First-principles data

(Al2O3)0.473(SiO2)0.473(Ta2O5)0.053 glass by HSE06 (remark: a learned potential made the glass) → calculated electronic gap counting tail states 5.503 eV
(SiO2)0.574(MgO)0.4(Al2O3)0.026 glass by HSE06 (remark: a learned potential made the glass) → calculated electronic gap counting tail states 5.488 eV
amorphous Si80Al20 oxynitride with 20% N by r2SCAN (remark: a learned potential made the glass) → calculated electronic gap counting tail states 4.22 eV
(La2O3)0.301(SiO2)0.601(Y2O3)0.098 glass by r2SCAN (remark: a learned potential made the glass) → calculated electronic gap counting tail states 4.504 eV
Si0.58Ta0.28Al0.14O1.455N0.41 glass by HSE06 (remark: a learned potential made the glass) → calculated electronic gap counting tail states 3.797 eV
Si0.57Ta0.33Al0.1O1.618N0.331 glass by HSE06 (remark: a learned potential made the glass) → calculated electronic gap counting tail states 3.808 eV
(SiO2)0.871(Ta2O5)0.075(TiO2)0.054 glass by HSE06 (remark: a learned potential made the glass) → calculated electronic gap counting tail states 5.317 eV
(SiO2)0.765(Al2O3)0.204(La2O3)0.031 glass by HSE06 (remark: a learned potential made the glass) → calculated electronic gap counting tail states 5.853 eV
amorphous Si59Ta41 oxynitride with 20% N by HSE06 (remark: a learned potential made the glass) → calculated electronic gap counting tail states 3.589 eV